intermetallic LaPb3 (Pm-3m, cubic)
functional: LDA
cell volume V (4 atoms): 112.4 Å³

CsCl-type RhIn (Pm-3m)
functional: optB88-vdW
cell volume V: 34.45 Å³
number of formula units Z: 1
volume per atom: 17.23 Å³

intermetallic TiMo (Fd-3m, cubic)
functional: PBE
cell volume V: 256.2 Å³
number of atoms in the cell: 16

intermetallic Pt2Au (I4/mmm, tetragonal)
functional: r2SCAN
cell volume V (6 atoms): 95.94 Å³
volume per atom: 15.99 Å³

L12 YbIn3
functional: RPBE
cell volume V (4 atoms): 106.8 Å³

intermetallic YPd4Cu2Cd (R-3m, rhombohedral)
functional: PET-OMAD-S (machine-learned potential)
cell volume V (hexagonal axes, 24 atoms): 375.4 Å³
volume per atom: 15.64 Å³

HfSi3 (I4/mmm)
functional: r2SCAN
cell volume V: 123.8 Å³
number of atoms in the cell: 8

Ca6 Ge1 O2 Si1 (Imm2, orthorhombic)
functional: SevenNet-0+D3(BJ) (machine-learned potential)
cell volume V: 407.8 Å³
number of formula units Z: 2

magnesium zinc telluride (MgZn4Te5) (I-4m2, tetragonal)
functional: PET-MAD-S 1.6 (machine-learned potential)
cell volume V: 589.5 Å³
number of formula units Z: 2

barium strontium gold phosphide (BaSrAuP) (F-43m, cubic)
functional: r2SCAN
cell volume V (16 atoms): 458.2 Å³
volume per atom: 28.64 Å³

Hf2 S1 Se1 Te2 (Pm, monoclinic)
functional: r2SCAN+D3(BJ)
cell volume V: 164.1 Å³
number of atoms in the cell: 6

Pd2H3 (R-3c)
functional: r2SCAN
cell volume V (hexagonal axes, 30 atoms): 239.4 Å³

Bi4 Se1 Te5 (C2/m, monoclinic)
functional: LDA
cell volume V: 669.8 Å³
number of formula units Z: 2

Ga8BiAs7 (F-43m)
functional: r2SCAN+rVV10
cell volume V: 1506 Å³
number of atoms in the cell: 64

La3 Sb1 Te2 (Immm, orthorhombic)
functional: PBEsol
cell volume V (Z = 2): 395.6 Å³

Ge1 Mg1 S3 (C2/c, monoclinic)
functional: r2SCAN
cell volume V (Z = 8): 833.4 Å³

intermetallic YNi2Al2 (I4/mmm, tetragonal)
functional: r2SCAN
cell volume V (Z = 4): 324.8 Å³

copper selenide (Cu4Se3) (I41/amd, tetragonal)
functional: r2SCAN
cell volume V (28 atoms): 625.7 Å³
volume per atom: 22.35 Å³

barium indium oxide (Ba11In6O3) (I4/mcm, tetragonal)
functional: r2SCAN
cell volume V: 2687 Å³
number of atoms in the cell: 80

Ge3 Si1 (Pmn21, orthorhombic)
functional: MACE-MPA-0 (machine-learned potential)
cell volume V: 181.2 Å³
number of formula units Z: 2

intermetallic RuAl3 (P42/mnm, tetragonal)
functional: r2SCAN
cell volume V (Z = 4): 275.9 Å³

intermetallic Ta5Mo2 (I4/mmm, tetragonal)
functional: optB86b-vdW
cell volume V: 240.0 Å³
number of formula units Z: 2

C1 Si4 (Imma, orthorhombic)
functional: GFN1-xTB (tight binding)
cell volume V: 351.9 Å³
number of atoms in the cell: 20

magnesium copper zinc oxide (MgCuZn4O6) (P3m1, trigonal)
functional: PBE
cell volume V: 147.2 Å³
number of atoms in the cell: 12

Al1 In5 P4 Sb2 (Cm, monoclinic)
functional: r2SCAN
cell volume V: 662.0 Å³
number of atoms in the cell: 24
volume per atom: 27.59 Å³

barium titanium tin oxide (Ba3Ti2SnO9) (P4/mmm, tetragonal)
functional: MACE-MPA-0 (machine-learned potential)
cell volume V: 203.9 Å³
number of atoms in the cell: 15
volume per atom: 13.59 Å³

aluminum niobate (Cmc21, orthorhombic)
functional: r2SCAN
cell volume V (24 atoms): 286.4 Å³
volume per atom: 11.94 Å³

zinc mercury selenide (Zn3HgSe4) (Cm, monoclinic)
functional: PBEsol
cell volume V: 381.8 Å³
number of formula units Z: 2

NaSrHfNbO6 (P42/mmc)
functional: HSE06
cell volume V (Z = 2): 260.5 Å³

Ga2SeS (R3m)
functional: PET-OMat-S+D3(BJ) (machine-learned potential)
cell volume V (hexagonal axes): 275.6 Å³
number of formula units Z: 3

intermetallic PrDyRh2 (Fm-3m, cubic)
functional: PBE
cell volume V: 344.2 Å³
number of formula units Z: 4

Al6 As1 P2 Sb3 (P3m1, trigonal)
functional: AM05
cell volume V (Z = 1): 302.5 Å³